| formula | symmetry | theory | volume [Å³ per atom] |
|---|---|---|---|
| monoclinic Sr2ZnAsN | P21/m | r²SCAN+rVV10 | 22 |